Computed values

Ba2ZnHfSnO3 (space group P4/nmm) by r2SCAN → conventional cell volume (16 atoms) 306.6 Å³
half-Heusler YPtBi by r2SCAN → volume of the unit cell (Z = 4) 301.5 Å³
LaAuGeH (space group P-3m1) by r2SCAN → cell volume V (Z = 2) 146.2 Å³
T′-La2CuO4 by HSE06 → volume of the conventional unit cell 200.2 Å³, number of atoms in the cell 14
Hf4NbMo (space group Cmmm) by SevenNet-0 (machine-learned potential) (remark: doubtful: it relaxed to a cell whose proportions differ from the given one's by over 8%) → unit-cell volume 240.6 Å³, number of atoms in the cell 12
GeO2 (space group P21/c) by LDA → cell volume (72 atoms) 1164 Å³
Ca2Al3C4 (space group R-3m) by r2SCAN → unit cell volume (hexagonal axes, 54 atoms) 724.7 Å³
MgTiZn (space group P4/nmm) by r2SCAN → cell volume (Z = 2) 105.0 Å³
NaBiMgIrO6 (space group P21) by r2SCAN → cell volume 235.0 Å³, number of formula units Z 2
Ta2B (space group I4/mcm) by MACE-MPA-0 (machine-learned potential) → unit cell volume 164.7 Å³, number of formula units Z 4, volume per atom 13.73 Å³
V3WTi2C6 (space group C2/m) by PBEsol → unit-cell volume 224.3 Å³, number of formula units Z 2, volume per atom 9.347 Å³
InSn2Sb3 (space group Cmcm) by r2SCAN → unit cell volume (Z = 4) 688.9 Å³